First-principles data

| compound | space group | theory | remark | result |
|---|---|---|---|---|
| hexagonal Ga3 Li3 Pd1 Sn2 | P6̄2m | PET-MAD-S 1.6 (machine-learned potential) | - | c44 40.05 GPa; Hill-averaged Poisson ratio 0.276; polycrystalline P-wave velocity 3.818 km s⁻¹; transverse wave speed c_T in a polycrystalline solid 2.125 km s⁻¹; elastic-constant Debye temperature T_D 269.5 K |
| Ba2P | Fm-3m | HISS+SOC | - | c44 9.77 GPa; Hill-averaged Poisson ratio 0.303; polycrystalline P-wave velocity 3.378 km s⁻¹; transverse wave speed c_T in a polycrystalline solid 1.794 km s⁻¹; elastic-constant Debye temperature T_D 178.5 K |
| trigonal Bi1 Ge1 Se3 | P3̄1m | rVV10 | - | c44 9.22 GPa; frequency of the highest optical mode at Γ in the computed cell 295.9 cm-1; Hill-averaged Poisson ratio 0.298 |
| ScAgPtZn | F-43m | HSE06 | - | c44 54.12 GPa; Hill-averaged Poisson ratio 0.380 |
| ScZrRuRh | F-43m | HSE06 | - | c44 73.75 GPa; Hill-averaged Poisson ratio 0.292; polycrystalline P-wave velocity 5.875 km s⁻¹; transverse wave speed c_T in a polycrystalline solid 3.183 km s⁻¹; elastic-constant Debye temperature T_D 412.7 K |
| cubic Ag1 Zn2 Zr1 | Fm3̄m | PBEsol | - | c44 62.35 GPa; Hill-averaged Poisson ratio 0.331; polycrystalline P-wave velocity 4.627 km s⁻¹; transverse wave speed c_T in a polycrystalline solid 2.327 km s⁻¹; elastic-constant Debye temperature T_D 306.9 K |
| trigonal Fe2 O6 Sr1 | P3̄1m | SevenNet-0 (machine-learned potential) | not the ground state | c44 25.36 GPa; frequency of the highest optical mode at Γ in the computed cell 508.4 cm-1; Hill-averaged Poisson ratio 0.332; polycrystalline P-wave velocity 4.626 km s⁻¹; transverse wave speed c_T in a polycrystalline solid 2.318 km s⁻¹; elastic-constant Debye temperature T_D 328.1 K |
| tetragonal Fe1 Rh4 Sn2 Zn1 | P4/mmm | MACE-MPA-0 (machine-learned potential) | not the ground state | c44 84.79 GPa; Hill-averaged Poisson ratio 0.398; polycrystalline P-wave velocity 4.598 km s⁻¹; transverse wave speed c_T in a polycrystalline solid 1.891 km s⁻¹; elastic-constant Debye temperature T_D 256.3 K |